First-principles data

At the r2SCAN meta-GGA level, CoScTe (F-43m) (at 300 K) shows a frequency at which the normalised accumulated lattice thermal conductivity reaches 50% of 94 cm⁻¹ and a frequency at which the normalised accumulated lattice thermal conductivity reaches 90% of 146 cm⁻¹.
At the r2SCAN meta-GGA level, ordered BeSiAs₁.₅P₀.₅ (C2, monoclinic) (temperature: 300 K) shows a frequency at which the normalised accumulated lattice thermal conductivity reaches 50% of 79 cm⁻¹ and a frequency at which the normalised accumulated lattice thermal conductivity reaches 90% of 139 cm⁻¹.
At the r²SCAN+U level, MnTiO4 (P21/c) (at 600 K) shows a frequency at which the normalised accumulated lattice thermal conductivity reaches 50% of 117 cm⁻¹ and a frequency at which the normalised accumulated lattice thermal conductivity reaches 90% of 307 cm⁻¹.
According to r2SCAN meta-GGA, Zr3O (R-3c) (at 300 K) has a frequency at which the normalised accumulated lattice thermal conductivity reaches 50% of 95 cm⁻¹ and a frequency at which the normalised accumulated lattice thermal conductivity reaches 90% of 160 cm⁻¹.
According to r²SCAN+U, CaMg₁₄CoO₁₆ (P4/mmm, tetragonal) (temperature: 300 K) has a frequency at which the normalised accumulated lattice thermal conductivity reaches 50% of 89 cm⁻¹ and a frequency at which the normalised accumulated lattice thermal conductivity reaches 90% of 254 cm⁻¹.
At the r²SCAN+rVV10 level, Ba₃GaS₄Br (Pnma, orthorhombic) (temperature: 300 K) shows a frequency at which the normalised accumulated lattice thermal conductivity reaches 50% of 33 cm⁻¹ and a frequency at which the normalised accumulated lattice thermal conductivity reaches 90% of 90 cm⁻¹.
At the r2SCAN meta-GGA level, Cu3AsSe3S (Cm) (at 300 K) shows a frequency at which the normalised accumulated lattice thermal conductivity reaches 50% of 33 cm⁻¹ and a frequency at which the normalised accumulated lattice thermal conductivity reaches 90% of 77 cm⁻¹.
According to r2SCAN meta-GGA, ThAgPO (P4/nmm, tetragonal) (temperature: 300 K) (remark: These force constants put the top of the spectrum at 499 cm⁻¹, where frozen waves give 563, so the fit is doubtful) has a frequency at which the normalised accumulated lattice thermal conductivity reaches 50% of 74 cm⁻¹ and a frequency at which the normalised accumulated lattice thermal conductivity reaches 90% of 320 cm⁻¹.
According to r2SCAN meta-GGA, NaCdVO4 (Cmcm) (at 300 K) has a frequency at which the normalised accumulated lattice thermal conductivity reaches 50% of 59 cm⁻¹ and a frequency at which the normalised accumulated lattice thermal conductivity reaches 90% of 286 cm⁻¹.
At the r²SCAN+U level, Mn₂ZrSnO₆ (R3, rhombohedral) (temperature: 600 K) shows a frequency at which the normalised accumulated lattice thermal conductivity reaches 50% of 65 cm⁻¹ and a frequency at which the normalised accumulated lattice thermal conductivity reaches 90% of 188 cm⁻¹.
At the r2SCAN meta-GGA level, Li₄Sr₃Ge₂N₆ (C2/m, monoclinic) (temperature: 300 K) shows a frequency at which the normalised accumulated lattice thermal conductivity reaches 50% of 67 cm⁻¹ and a frequency at which the normalised accumulated lattice thermal conductivity reaches 90% of 262 cm⁻¹.
According to r2SCAN meta-GGA, calcium pyrovanadate (P-1, triclinic) (temperature: 600 K) has a frequency at which the normalised accumulated lattice thermal conductivity reaches 50% of 66 cm⁻¹ and a frequency at which the normalised accumulated lattice thermal conductivity reaches 90% of 415 cm⁻¹.
According to r²SCAN+rVV10, ordered W₀.₂₅Mo₀.₇₅Te₀.₅S₁.₅ (P-6m2, hexagonal) (temperature: 600 K) has a frequency at which the normalised accumulated lattice thermal conductivity reaches 50% of 102 cm⁻¹ and a frequency at which the normalised accumulated lattice thermal conductivity reaches 90% of 153 cm⁻¹.
According to r²SCAN+U, In₂CrF₆ (P-1, triclinic) (temperature: 300 K) has a frequency at which the normalised accumulated lattice thermal conductivity reaches 50% of 48 cm⁻¹ and a frequency at which the normalised accumulated lattice thermal conductivity reaches 90% of 262 cm⁻¹.
At the r²SCAN+rVV10 level, AgGaTe2 (P-4m2) (at 300 K) shows a frequency at which the normalised accumulated lattice thermal conductivity reaches 50% of 34 cm⁻¹ and a frequency at which the normalised accumulated lattice thermal conductivity reaches 90% of 77 cm⁻¹.
At the r2SCAN meta-GGA level, Ca6ZrO8 (Fm-3m) (at 300 K) shows a frequency at which the normalised accumulated lattice thermal conductivity reaches 50% of 76 cm⁻¹ and a frequency at which the normalised accumulated lattice thermal conductivity reaches 90% of 202 cm⁻¹.
At the r2SCAN meta-GGA level, CaPd₃In₂ (P6₃/mmc, hexagonal) (temperature: 300 K) shows a frequency at which the normalised accumulated lattice thermal conductivity reaches 50% of 43 cm⁻¹ and a frequency at which the normalised accumulated lattice thermal conductivity reaches 90% of 102 cm⁻¹.
At the r²SCAN+U level, CaNi₃(P₂O₇)₂ (P2₁/c, monoclinic) (temperature: 300 K) shows a frequency at which the normalised accumulated lattice thermal conductivity reaches 50% of 68 cm⁻¹ and a frequency at which the normalised accumulated lattice thermal conductivity reaches 90% of 178 cm⁻¹.
According to r2SCAN meta-GGA, barium aluminum niobate (Fm-3m, cubic) (temperature: 300 K) has a frequency at which the normalised accumulated lattice thermal conductivity reaches 50% of 75 cm⁻¹ and a frequency at which the normalised accumulated lattice thermal conductivity reaches 90% of 292 cm⁻¹.
According to r2SCAN meta-GGA, Ho₂SiO₄Se (Pbcm, orthorhombic) (temperature: 300 K) has a frequency at which the normalised accumulated lattice thermal conductivity reaches 50% of 54 cm⁻¹ and a frequency at which the normalised accumulated lattice thermal conductivity reaches 90% of 265 cm⁻¹.
According to r²SCAN+U, Fe₂BP₃O₁₂ (P6₃/m, hexagonal) (temperature: 300 K) has a frequency at which the normalised accumulated lattice thermal conductivity reaches 50% of 63 cm⁻¹ and a frequency at which the normalised accumulated lattice thermal conductivity reaches 90% of 137 cm⁻¹.
At the r2SCAN meta-GGA level, SrGd2O4 (Fd-3m) (at 600 K) shows a frequency at which the normalised accumulated lattice thermal conductivity reaches 50% of 43 cm⁻¹ and a frequency at which the normalised accumulated lattice thermal conductivity reaches 90% of 109 cm⁻¹.
At the r²SCAN+U level, Ba₃Fe₂O₆ (I4/mmm, tetragonal) (temperature: 300 K) shows a frequency at which the normalised accumulated lattice thermal conductivity reaches 50% of 55 cm⁻¹ and a frequency at which the normalised accumulated lattice thermal conductivity reaches 90% of 279 cm⁻¹.
According to r2SCAN meta-GGA, BiAlRhO6 (P-31c) (at 600 K) has a frequency at which the normalised accumulated lattice thermal conductivity reaches 50% of 69 cm⁻¹ and a frequency at which the normalised accumulated lattice thermal conductivity reaches 90% of 189 cm⁻¹.
According to r2SCAN meta-GGA, ZnScGaO4 (R3m) (at 600 K) has a frequency at which the normalised accumulated lattice thermal conductivity reaches 50% of 73 cm⁻¹ and a frequency at which the normalised accumulated lattice thermal conductivity reaches 90% of 219 cm⁻¹.
According to r2SCAN meta-GGA, La₃Al₅O₁₂ (Ia-3d, cubic) (temperature: 600 K) has a frequency at which the normalised accumulated lattice thermal conductivity reaches 50% of 55 cm⁻¹ and a frequency at which the normalised accumulated lattice thermal conductivity reaches 90% of 160 cm⁻¹.
At the r²SCAN+rVV10 level, PdSiSe₃ (C2/m, monoclinic) (temperature: 600 K) shows a frequency at which the normalised accumulated lattice thermal conductivity reaches 50% of 57 cm⁻¹ and a frequency at which the normalised accumulated lattice thermal conductivity reaches 90% of 127 cm⁻¹.
At the r2SCAN meta-GGA level, KGd₂CuS₄ (Cmcm, orthorhombic) (temperature: 600 K) shows a frequency at which the normalised accumulated lattice thermal conductivity reaches 50% of 44 cm⁻¹ and a frequency at which the normalised accumulated lattice thermal conductivity reaches 90% of 90 cm⁻¹.
According to r2SCAN meta-GGA, Zr₂Pd₂GaBi (I-42d, tetragonal) (temperature: 600 K) has a frequency at which the normalised accumulated lattice thermal conductivity reaches 50% of 45 cm⁻¹ and a frequency at which the normalised accumulated lattice thermal conductivity reaches 90% of 103 cm⁻¹.
At the r2SCAN meta-GGA level, CuGaTeS (Cc, monoclinic) (temperature: 600 K) shows a frequency at which the normalised accumulated lattice thermal conductivity reaches 50% of 36 cm⁻¹ and a frequency at which the normalised accumulated lattice thermal conductivity reaches 90% of 62 cm⁻¹.
At the r²SCAN+rVV10 level, Ca₃As₂P (P-62m, hexagonal) (temperature: 300 K) shows a frequency at which the normalised accumulated lattice thermal conductivity reaches 50% of 58 cm⁻¹ and a frequency at which the normalised accumulated lattice thermal conductivity reaches 90% of 150 cm⁻¹.
According to r²SCAN+rVV10, CuGaTe2 (R3m) (at 300 K) has a frequency at which the normalised accumulated lattice thermal conductivity reaches 50% of 36 cm⁻¹ and a frequency at which the normalised accumulated lattice thermal conductivity reaches 90% of 71 cm⁻¹.